Computed values

PBEsol predicts that δ′-NbN [P63/mmc] has a phonon-limited resistivity at 300 K of 15 μΩ cm. As measured, NbN (phase not stated) has a resistivity of 78 μΩ cm.
PBEsol gives body-centered cubic Rb a lattice constant a of 5.573 Å, a density of 1.640 g/cm³, a mean distance to the nearest neighbour of 4.826 Å and a shortest distance from Rb to another atom of 4.826 Å. When Rb (Im-3m) is measured, a = 5.585 Å (bcc, not marked as room temperature, probably low temperature) and the density is 1.52 g/cm³ (printed as specific gravity).